DFT results

MACE-MPA-0 (machine-learned potential) run on LiNbO₃ (lithium niobate) (space group Amm2) finished: volume of the conventional unit cell = 131.0 Å³, number of formula units Z = 2
PBE run on SnMg₄Se₄Te (space group R3m) finished: volume of the conventional unit cell (hexagonal axes) = 700.6 Å³, number of formula units Z = 3
r2SCAN run on ZnMgSi₂N₄ (space group I-4) finished: volume of the conventional unit cell (16 atoms) = 166.2 Å³
r2SCAN+U+rVV10 run on WMnRbBr₆ (space group P-6m2) finished: volume of the conventional unit cell = 618.5 Å³, number of formula units Z = 2
r2SCAN run on Rb2Sb2SSe3 (space group P1) finished: volume of the conventional unit cell = 289.1 Å³, number of formula units Z = 1
MACE-MPA-0 (machine-learned potential) run on Pt4Ni4Ge3Ti5 (space group Pm) finished: volume of the conventional unit cell (Z = 1) = 233.9 Å³
r2SCAN run on CuKTe (space group P-6m2) finished: volume of the conventional unit cell (Z = 1) = 86.43 Å³
PW91 run on NbTaN₂ (space group P-6) finished: volume of the conventional unit cell = 139.4 Å³, number of formula units Z = 3
PET-OMAD-S (machine-learned potential) run on VW7 (space group P4/mmm) finished: volume of the conventional unit cell (8 atoms) = 123.1 Å³
vdW-DF-cx run on Al₅N₃O₃ (space group Pmm2) finished: volume of the conventional unit cell (11 atoms) = 125.2 Å³
PBEsol run on Ti3Sb (space group Pm-3n) finished: volume of the conventional unit cell (Z = 2) = 136.9 Å³, volume per atom = 17.11 Å³
PBEsol run on Zr₃HfO₈ (space group P2) finished: volume of the conventional unit cell = 146.6 Å³, number of formula units Z = 1